* HfZrTi2N4 [Pmm2]: SevenNet-l3i5 (machine-learned potential) cell volume V 85.87 Å³, number of formula units Z 1
* Na4IrO4 [I4/m]: PET-OMat-S (machine-learned potential) volume of the conventional unit cell 251.1 Å³, number of atoms in the cell 18
* BaMg2P2 [P-3m1, no. 164]: PBEsol unit cell volume 122.5 Å³, number of atoms in the cell 5, volume per atom 24.49 Å³
* platinum ditelluride [P6_3/mmc, no. 194]: r2SCAN+D3(BJ) unit cell volume (Z = 2) 154.0 Å³
* Ta4MoC4 [I4/m, no. 87]: HSE06 unit cell volume (Z = 2) 211.8 Å³
* ZrTiSi2 [Amm2, no. 38]: PET-MAD-S 1.6 (machine-learned potential) unit cell volume (8 atoms) 130.8 Å³
* Ba2Y2Sc6In4O3 [I4/mmm, no. 139]: r2SCAN cell volume 773.2 Å³, number of formula units Z 2
* Cs2RbCoF6 [Immm, no. 71]: r2SCAN+U cell volume 387.0 Å³, number of atoms in the cell 20
* Ti4C3 [C2/m, no. 12]: PBEsol unit-cell volume (14 atoms) 157.5 Å³
* Ge9Si [R3m, no. 160]: PBEsol cell volume V (hexagonal axes) 675.0 Å³, number of formula units Z 3, volume per atom 22.50 Å³
* LaY2Ag3F12 [P-6, no. 174]: r2SCAN unit-cell volume (18 atoms) 242.1 Å³
* BaScHf3Ta2Sb3S18 [P321, no. 150]: r2SCAN unit cell volume 831.9 Å³, number of atoms in the cell 28, volume per atom 29.71 Å³
* LaNiRuGe2 [I-4m2, no. 119]: MACE-MPA-0 (machine-learned potential) unit cell volume (Z = 2) 183.3 Å³
* Ta5H3 [P1, no. 1]: r2SCAN volume of the conventional unit cell (Z = 1) 97.76 Å³, volume per atom 12.22 Å³
* CuAgHgGeSe3Te [P1, no. 1]: HSE06 volume of the unit cell (8 atoms) 210.6 Å³
* InSbS2 [C2/m, no. 12]: HSE06 cell volume V 427.8 Å³, number of atoms in the cell 16